compound, theory, remark, interfacial work of separation [J m⁻²]
Cmcm TiSi2(010) on Pa-3 FeS2(100), r2SCAN+rVV10, this method failed a lab check: work of separation, 2.21